Formula & Symmetry & Theory & Remark & Result \\
\hline
Ba2Cu2VF12 & P-1 & r2SCAN+U & the magnetic order is undecided & total spin moment 0.00 μB per formula unit \\
Tl2SnCl6 & Fm-3m & HSE06+D3 & - & magnetic moment per formula unit 0.00 μB \\